Simulation summary

magnesium gallium selenide (Mg3Ga2Se6) (space group C2) (carriers: electrons) was studied in HSE06, where its effective mass m* of electrons along the axis of smallest mass from the HSE06 hybrid functional equals 0.20 mₑ, its HSE06 electron effective mass along the heaviest direction equals 0.23 mₑ, its assured DOS mass md* for electrons from HSE06 equals 0.20 mₑ, its Nv*K* (electrons, HSE06) equals 1, its assured electron Fermi-surface complexity factor Nv*K* at the HSE06 level equals 1 and its minimum vertical separation between the two lowest conduction bands near the CBM (HSE06) equals 1.06 eV.